DFT results

C54 Al₂Ru | DFT-LDA | conventional cell volume 321.4 Å³ | number of atoms in the cell 24
MgNbPt2 (P4/mmm) | HSE | conventional cell volume 62.85 Å³ | number of atoms in the cell 4
AlSbSiS (P3m1, No. 156) | DFT-LDA | conventional cell volume 97.67 Å³ | number of formula units Z 1
CuSn2As3 (Cc) | GGA-PBEsol | conventional cell volume 606.2 Å³ | number of atoms in the cell 24
MoSn₂Te₅ (P1̄, No. 2) | r2SCAN+rVV10 | conventional cell volume 970.6 Å³ | number of atoms in the cell 32 | volume per atom 30.33 Å³
Ni3Pt2Ga2 (C2/m) | r²SCAN | conventional cell volume 182.0 Å³ | number of formula units Z 2
HfBaTe₂ (Cmcm, No. 63) | r²SCAN | conventional cell volume 5746 Å³ | number of formula units Z 40
Ga₄PBi₂Sb (P4̄2m, No. 111) | r²SCAN | conventional cell volume 223.3 Å³ | number of formula units Z 1 | volume per atom 27.91 Å³
Bi2Fe4O9 (Pbam) | revPBE | conventional cell volume (Z = 2) 432.9 Å³ | volume per atom 14.43 Å³
Ba6GeO8 (Fm-3m) | GGA-PBEsol | conventional cell volume 1198 Å³ | number of atoms in the cell 60
Pb₅CdS₂Se₄ (P1, No. 1) | GGA-PBEsol | conventional cell volume 320.9 Å³ | number of atoms in the cell 12
NaCuO2 (C2/m) | HSE | conventional cell volume 92.56 Å³ | number of atoms in the cell 8